Computed values

Q: What does r²SCAN give for the 99Ru Mössbauer parameters of CaRu2SiAs (space group I4mm)?
A: The Ru IS vs. Ru metal is -0.45 mm/s, the nuclear quadrupole coupling constant of ruthenium is 0.35 mm/s, the ruthenium electric field gradient (Vzz) is 4.48 ×10²¹ V/m² and the EFG asymmetry parameter η at the Ru site is 0.74.

Q: What does r²SCAN give for the 99Ru Mössbauer parameters of intermetallic ScRu2RhGa4 (space group R-3m)?
A: The Ru IS vs. Ru metal is -0.48 mm/s, the nuclear quadrupole coupling constant of ruthenium is 0.00 mm/s, the ruthenium electric field gradient (Vzz) is -0.041 ×10²¹ V/m² and the EFG asymmetry parameter η at the Ru site is 0.00.

Task: estimate the r2SCAN+rVV10 result for the 99Ru Mössbauer parameters of zirconium ruthenium bromide (Zr6RuBr15) (space group Im-3m).
Answer: Ru IS vs. Ru metal 0.75 mm/s and nuclear quadrupole coupling constant of ruthenium 0.00 mm/s

Task: estimate the r²SCAN result for the 99Ru Mössbauer spectrum of YNi2RuB (space group P4/mmm).
Answer: Ru IS vs. Ru metal -0.28 mm/s, nuclear quadrupole coupling constant of ruthenium -0.64 mm/s, ruthenium electric field gradient (Vzz) -8.21 ×10²¹ V/m² and EFG asymmetry parameter η at the Ru site 0.00

Q: What does r²SCAN give for the 99Ru Mössbauer parameters of Sr2Ru2BP2 (space group C2/m)?
A: The Ru IS vs. Ru metal is -0.14 mm/s, the nuclear quadrupole coupling constant of ruthenium is 0.32 mm/s, the ruthenium electric field gradient (Vzz) is 4.17 ×10²¹ V/m² and the EFG asymmetry parameter η at the Ru site is 0.09.

Q: What does r²SCAN give for the 99Ru Mössbauer parameters of intermetallic Nb6RuAu (space group Pm-3)?
A: The Ru IS vs. Ru metal is 0.15 mm/s and the nuclear quadrupole coupling constant of ruthenium is 0.00 mm/s.

Q: What does r²SCAN give for the 99Ru Mössbauer parameters of niobium ruthenium boride (Nb3RuB7) (space group Cmcm)?
A: The Ru IS vs. Ru metal is -0.27 mm/s, the nuclear quadrupole coupling constant of ruthenium is -0.28 mm/s, the ruthenium electric field gradient (Vzz) is -3.59 ×10²¹ V/m² and the EFG asymmetry parameter η at the Ru site is 0.89.

Q: What does r²SCAN give for the 99Ru Mössbauer parameters of intermetallic MgNbRuGa (space group F-43m)?
A: The Ru IS vs. Ru metal is -0.18 mm/s and the nuclear quadrupole coupling constant of ruthenium is 0.00 mm/s.

Task: estimate the r²SCAN result for the 99Ru Mössbauer spectrum of YScMgRu (space group P4mm).
Answer: Ru IS vs. Ru metal -0.05 mm/s, nuclear quadrupole coupling constant of ruthenium 0.32 mm/s, ruthenium electric field gradient (Vzz) 4.07 ×10²¹ V/m² and EFG asymmetry parameter η at the Ru site 0.00

Q: What does r²SCAN give for the 99Ru Mössbauer parameters of bismuth aluminum ruthenium oxide (BiAlRuO6) (space group P4_2nm)?
A: The Ru IS vs. Ru metal is -0.14 mm/s, the nuclear quadrupole coupling constant of ruthenium is 1.07 mm/s, the ruthenium electric field gradient (Vzz) is 13.8 ×10²¹ V/m² and the EFG asymmetry parameter η at the Ru site is 0.07.

Q: What does r²SCAN give for the 99Ru Mössbauer spectrum of Ta2RuPt (space group P4/mmm)?
A: The Ru IS vs. Ru metal is -0.08 mm/s, the nuclear quadrupole coupling constant of ruthenium is 0.03 mm/s, the ruthenium electric field gradient (Vzz) is 0.43 ×10²¹ V/m² and the EFG asymmetry parameter η at the Ru site is 0.00.

Q: What does r²SCAN give for the 99Ru Mössbauer parameters of intermetallic Mg2Ru2Sn (space group P4/mbm)?
A: The Ru IS vs. Ru metal is -0.35 mm/s, the nuclear quadrupole coupling constant of ruthenium is 0.59 mm/s, the ruthenium electric field gradient (Vzz) is 7.59 ×10²¹ V/m² and the EFG asymmetry parameter η at the Ru site is 0.17.

Q: What does r²SCAN give for the 99Ru Mössbauer parameters of intermetallic Zr2Fe3Ru (space group P6_3/mmc)?
A: The Ru IS vs. Ru metal is 0.14 mm/s, the nuclear quadrupole coupling constant of ruthenium is -0.44 mm/s, the ruthenium electric field gradient (Vzz) is -5.71 ×10²¹ V/m² and the EFG asymmetry parameter η at the Ru site is 0.00.

Task: estimate the r²SCAN result for the 99Ru Mössbauer spectrum of Zr2RuPtBi2 (space group I-42d).
Answer: Ru IS vs. Ru metal -0.40 mm/s, nuclear quadrupole coupling constant of ruthenium 0.04 mm/s, ruthenium electric field gradient (Vzz) 0.48 ×10²¹ V/m² and EFG asymmetry parameter η at the Ru site 0.00

Task: estimate the r²SCAN result for the 99Ru Mössbauer parameters of intermetallic Mg2RuGa3 (space group Cmcm).
Answer: Ru IS vs. Ru metal -0.58 mm/s and nuclear quadrupole coupling constant of ruthenium -0.02 mm/s

Q: What does r2SCAN+rVV10 give for the 99Ru Mössbauer parameters of iron ruthenium bromide (Fe2RuBr8) (space group C2/m)?
A: The Ru IS vs. Ru metal is -0.83 mm/s, the nuclear quadrupole coupling constant of ruthenium is -0.46 mm/s, the ruthenium electric field gradient (Vzz) is -5.98 ×10²¹ V/m² and the EFG asymmetry parameter η at the Ru site is 0.46.

Task: estimate the r²SCAN result for the 99Ru Mössbauer parameters of intermetallic TiRuZn (space group I4mm).
Answer: Ru IS vs. Ru metal -0.19 mm/s, nuclear quadrupole coupling constant of ruthenium -1.09 mm/s, ruthenium electric field gradient (Vzz) -14.1 ×10²¹ V/m² and EFG asymmetry parameter η at the Ru site 0.00

Task: estimate the r²SCAN result for the 99Ru Mössbauer parameters of cubic barium ruthenate.
Answer: Ru IS vs. Ru metal -0.41 mm/s

Task: estimate the r²SCAN result for the 99Ru Mössbauer spectrum of Ca6RuN5 (space group Cmcm).
Answer: Ru IS vs. Ru metal 0.28 mm/s, nuclear quadrupole coupling constant of ruthenium 0.81 mm/s, ruthenium electric field gradient (Vzz) 10.5 ×10²¹ V/m² and EFG asymmetry parameter η at the Ru site 0.47

Task: estimate the r²SCAN result for the 99Ru Mössbauer parameters of lanthanum magnesium ruthenium carbide (La2MgRuC) (space group P4/mmm).
Answer: Ru IS vs. Ru metal -0.04 mm/s, nuclear quadrupole coupling constant of ruthenium -1.92 mm/s, ruthenium electric field gradient (Vzz) -24.8 ×10²¹ V/m² and EFG asymmetry parameter η at the Ru site 0.00